DFT results

* CoTe [P63/mmc, no. 194]: LDA unit cell volume (Z = 2) 64.78 Å³
* B2 IrAl: LDA cell volume 26.22 Å³, number of formula units Z 1
* ordered PtNiGe0.5Si1.5 [Pm, no. 6]: PBEsol unit cell volume 109.4 Å³, number of atoms in the cell 8, volume per atom 13.67 Å³
* Y3Ni2Si2 [Immm, no. 71]: MACE-MPA-0 (machine-learned potential) volume of the unit cell 279.9 Å³, number of formula units Z 2, volume per atom 19.99 Å³
* Sr4Hf3O10 [I4/mmm, no. 139]: PBEsol unit cell volume (Z = 2) 484.4 Å³
* Nb6Zn7 [R-3m, no. 166]: PBEsol conventional cell volume (hexagonal axes, 39 atoms) 589.3 Å³
* CsCl-type InLa [Pm-3m, no. 221]: r2SCAN conventional cell volume 62.00 Å³, number of formula units Z 1
* Ag3PS4 [Pmn21]: CHGNet 0.3.0 (machine-learned potential) unit cell volume 356.1 Å³, number of formula units Z 2
* C23H14N2 [P21, no. 4]: r2SCAN+rVV10 conventional cell volume 723.1 Å³, number of atoms in the cell 78
* Cd2ZnTe3 [Imm2, no. 44]: optB86b-vdW volume of the conventional unit cell (12 atoms) 394.5 Å³, volume per atom 32.88 Å³
* Eu2Rh3Pb5 [Cmc21, no. 36]: PBE+U unit cell volume (40 atoms) 986.8 Å³
* Ge5Si [Imm2, no. 44]: LDA unit cell volume (12 atoms) 265.9 Å³
* stannite Ag2CdGeSe4 [I-42m]: vdW-DF2 volume of the unit cell (16 atoms) 480.5 Å³
* Sr5MgAg2 [I4/mcm]: r2SCAN unit cell volume (Z = 4) 1228 Å³, volume per atom 38.39 Å³
* Hf5Fe4Pd [P4/mmm, no. 123]: SevenNet-l3i5 (machine-learned potential) unit cell volume (10 atoms) 161.1 Å³
* Ba2N2Br [C2/c, no. 15]: HISS unit-cell volume 496.5 Å³, number of atoms in the cell 20, volume per atom 24.82 Å³
* Si3Ge2C [Cmc21]: r2SCAN cell volume 402.2 Å³, number of formula units Z 4, volume per atom 16.76 Å³
* Mn4VFeGe2N2 [I422, no. 97]: PBEsol (remark: doubtful) cell volume 211.0 Å³, number of atoms in the cell 20
* La2MgO2Se2 [P-4m2, no. 115]: r2SCAN cell volume 153.0 Å³, number of formula units Z 1, volume per atom 21.86 Å³
* ZnSnO2 [P4mm, no. 99]: PBE+D3(BJ) (remark: doubtful) unit-cell volume (4 atoms) 67.08 Å³
* KSrRuO4 [P4/nmm, no. 129]: r2SCAN+rVV10 cell volume 194.0 Å³, number of atoms in the cell 14, volume per atom 13.86 Å³
* MgB4 [Pnma, no. 62]: r2SCAN+rVV10 conventional cell volume 176.8 Å³, number of formula units Z 4, volume per atom 8.840 Å³
* simple cubic Bi: PBEsol+D3(BJ) unit cell volume (1 atom) 32.05 Å³, volume per atom 32.05 Å³
* LiYbAg2P2 [P-3m1, no. 164]: PET-OMat-S (machine-learned potential) volume of the conventional unit cell 104.0 Å³, number of atoms in the cell 6, volume per atom 17.34 Å³
* CaHg3STe3 [Amm2, no. 38]: N12 cell volume V 556.7 Å³, number of atoms in the cell 16, volume per atom 34.79 Å³
* LaMgNi [Pmma, no. 51]: r2SCAN conventional cell volume (Z = 6) 406.8 Å³
* NaAlSe2 [I4/mcm, no. 140]: PBEsol unit cell volume (Z = 4) 357.5 Å³
* ordered GaP0.75As0.25 [Amm2, no. 38]: PET-OMat-S (machine-learned potential) cell volume 345.0 Å³, number of atoms in the cell 16
* ordered In0.5Al0.5Sb [R3m, no. 160]: RPBE+D3 unit cell volume (hexagonal axes, 12 atoms) 392.5 Å³
* ZnAl2O4 spinel: RPBE unit cell volume 558.4 Å³, number of atoms in the cell 56
* β-GeTe: r2SCAN+D4 unit cell volume (Z = 4) 210.6 Å³
* Ti2CuGa [Fm-3m, no. 225]: r2SCAN unit cell volume (Z = 4) 237.9 Å³, volume per atom 14.87 Å³